Simulation summary

Crystal & System & Theory & Real part of the film's complex refractive index at 365 nm & Film extinction coefficient at 365 nm \\
\hline
half-Heusler TaRuSb & gap: HSE06, wavelength: 365, period: 100, width: 30, height: 50 & r2SCAN with the gap of HSE06, with independent particles & 4.31 & 2.78 \\